Within r2SCAN+rVV10, Cs3Tb2DyTe6 (C2/m) (remark: 4f levels left out) is found to have a distance to the convex hull of 2 meV/atom, a density of 5.86 g/cc and a spin-orbit-corrected formation energy per atom of -1.653 eV atom⁻¹.
RbMgMoF6 (Imma) was studied in r2SCAN+U, where its distance to the convex hull equals 0.0 meV/atom and its density equals 3.64 g/cc.
Sn2SeI2 (R-3m) was studied in r2SCAN+rVV10, where its distance to the convex hull equals 29 meV/atom, its cohesive energy Ec equals 2.98 eV atom⁻¹, its density equals 5.47 g/cc and its spin-orbit-corrected formation energy per atom equals -0.460 eV atom⁻¹.
Within r2SCAN+rVV10, Na2SrPaS4 (I-4m2) is found to have a distance to the convex hull of 43 meV/atom, a cohesive energy Ec of 4.81 eV atom⁻¹, a density of 4.21 g/cc and a spin-orbit-corrected formation energy per atom of -1.868 eV atom⁻¹.
K3NaCr2Br9 (P-3m1) was studied in r2SCAN+U+rVV10, where its distance to the convex hull equals 55 meV/atom and its density equals 3.64 g/cc.
Within r2SCAN+rVV10, ordered Cs0.5Na0.5AlI4 (P-3) is found to have a distance to the convex hull of 1 meV/atom, a cohesive energy Ec of 2.85 eV atom⁻¹, a density of 4.12 g/cc and a spin-orbit-corrected formation energy per atom of -1.081 eV atom⁻¹.
Ag3(SeO4)F (P-43m) was studied in r2SCAN, where its distance to the convex hull equals 18 meV/atom, its cohesive energy Ec equals 3.26 eV atom⁻¹ and its density equals 6.08 g/cc.
Within r2SCAN+U+rVV10, K2Cu2MnCl6 (C2/m) is found to have a distance to the convex hull of 50 meV/atom and a density of 2.95 g/cc.
PuRuF6 (P-1) was studied in r2SCAN, where its distance to the convex hull equals 103 meV/atom, its cohesive energy Ec equals 4.80 eV atom⁻¹, its density equals 6.88 g/cc and its spin-orbit-corrected formation energy per atom equals -2.935 eV atom⁻¹.
Within r2SCAN+rVV10, K3Bi3TiS8 (R-3m) is found to have a distance to the convex hull of 24 meV/atom, a cohesive energy Ec of 3.70 eV atom⁻¹, a density of 4.29 g/cc and a spin-orbit-corrected formation energy per atom of -0.970 eV atom⁻¹.
Within r2SCAN+U+rVV10, Tl2WBr6 (I4/m) is found to have a distance to the convex hull of 0.0 meV/atom and a density of 6.50 g/cc.
TlCuTcBr6 (P312) was studied in r2SCAN+rVV10, where its distance to the convex hull equals 69 meV/atom, its cohesive energy Ec equals 3.02 eV atom⁻¹, its density equals 5.15 g/cc and its spin-orbit-corrected formation energy per atom equals -0.554 eV atom⁻¹.
stannite Cu2HgGeS4 was studied in r2SCAN, where its distance to the convex hull equals 0.0 meV/atom, its cohesive energy Ec equals 3.37 eV atom⁻¹, its density equals 5.52 g/cc and its spin-orbit-corrected formation energy per atom equals -0.381 eV atom⁻¹. In experiments on it, the density is 5.5339 g/cm³ (tetragonal, low-temperature modification, X-ray density).
RbBa2LaTe4 (P2/m) was studied in r2SCAN+rVV10, where its distance to the convex hull equals 68 meV/atom, its cohesive energy Ec equals 4.30 eV atom⁻¹, its density equals 5.09 g/cc and its spin-orbit-corrected formation energy per atom equals -1.855 eV atom⁻¹.
AgCu2F5 (Cmcm) was studied in r2SCAN, where its distance to the convex hull equals 38 meV/atom, its cohesive energy Ec equals 3.52 eV atom⁻¹ and its density equals 5.36 g/cc.
RaCr(PO4)2 (C2/m) was studied in r2SCAN+U, where its distance to the convex hull equals 5 meV/atom, its density equals 4.73 g/cc and its spin-orbit-corrected formation energy per atom equals -2.659 eV atom⁻¹.
CsAgNpS3 (Cmcm) was studied in r2SCAN+rVV10, where its distance to the convex hull equals 0.0 meV/atom, its cohesive energy Ec equals 4.48 eV atom⁻¹ and its density equals 5.88 g/cc.
NaTlWCl6 (P-31c) was studied in r2SCAN+U+rVV10, where its distance to the convex hull equals 61 meV/atom and its density equals 3.94 g/cc.
Cs3LiSn4 (Cmcm) was studied in r2SCAN, where its distance to the convex hull equals 0.0 meV/atom, its cohesive energy Ec equals 2.50 eV atom⁻¹, its density equals 4.40 g/cc and its spin-orbit-corrected formation energy per atom equals -0.421 eV atom⁻¹.
Within r2SCAN+rVV10, Ba4Te3Br2 (C2/m) is found to have a distance to the convex hull of 90 meV/atom, a cohesive energy Ec of 4.32 eV atom⁻¹, a density of 4.38 g/cc and a spin-orbit-corrected formation energy per atom of -2.166 eV atom⁻¹.
Within r2SCAN, Rb2CrMoN4 (R3) is found to have a distance to the convex hull of 26 meV/atom, a cohesive energy Ec of 4.31 eV atom⁻¹ and a density of 4.40 g/cc.
Within r2SCAN+rVV10, KSbTeSe (P3m1) is found to have a distance to the convex hull of 32 meV/atom, a cohesive energy Ec of 2.91 eV atom⁻¹, a density of 4.76 g/cc and a spin-orbit-corrected formation energy per atom of -0.671 eV atom⁻¹.
Within r2SCAN+rVV10, C2H3CdCl2N3S (P21/c) is found to have a distance to the convex hull of 185 meV/atom, a cohesive energy Ec of 4.02 eV atom⁻¹ and a density of 2.76 g/cc.
C12H4Cl8CrN2 (C2/c) was studied in r2SCAN+rVV10, where its distance to the convex hull equals 308 meV/atom, its cohesive energy Ec equals 4.80 eV atom⁻¹ and its density equals 1.99 g/cc.
CaSi(BO3)2 (R-3) was studied in r2SCAN, where its distance to the convex hull equals 68 meV/atom, its cohesive energy Ec equals 6.52 eV atom⁻¹ and its density equals 3.27 g/cc.
Rb2KYBr6 (P21/c) was studied in r2SCAN+rVV10, where its distance to the convex hull equals 9 meV/atom, its cohesive energy Ec equals 3.67 eV atom⁻¹ and its density equals 3.54 g/cc.
CeErS3 (P21/m) was studied in r2SCAN (remark: 4f levels left out), where its distance to the convex hull equals 2 meV/atom, its density equals 5.81 g/cc and its total magnetization excluding the 4f moments of erbium equals 1 μB per formula unit.
KSbO3 (Fd-3m) was studied in r2SCAN, where its distance to the convex hull equals 20 meV/atom, its cohesive energy Ec equals 4.15 eV atom⁻¹, its density equals 4.81 g/cc and its spin-orbit-corrected formation energy per atom equals -1.758 eV atom⁻¹.
Within r2SCAN+rVV10, RbScGeSe3 (P21/m) is found to have a distance to the convex hull of 5 meV/atom, a cohesive energy Ec of 4.22 eV atom⁻¹ and a density of 4.32 g/cc.
Gd2TeO6 (P212121) was studied in r2SCAN, where its distance to the convex hull equals 0.0 meV/atom, its cohesive energy Ec equals 5.76 eV atom⁻¹, its density equals 7.26 g/cc and its spin-orbit-corrected formation energy per atom equals -2.710 eV atom⁻¹.
CaMgSe2 (R-3m) was studied in r2SCAN, where its distance to the convex hull equals 27 meV/atom, its cohesive energy Ec equals 4.08 eV atom⁻¹ and its density equals 3.98 g/cc.
C12H8AgN3O3S (P-1) was studied in r2SCAN+rVV10, where its distance to the convex hull equals 382 meV/atom, its cohesive energy Ec equals 5.05 eV atom⁻¹ and its density equals 2.19 g/cc.